Computed values

C16H16Ag2F6N2O6S4 in P-1 / r2SCAN+rVV10 / C45 -2.9 GPa / C46 1.8 GPa / C56 -1.1 GPa
Sc3Mg2Hf2 in Cmmm / r²SCAN / C44 8.6 GPa / C55 43.6 GPa / C66 46.0 GPa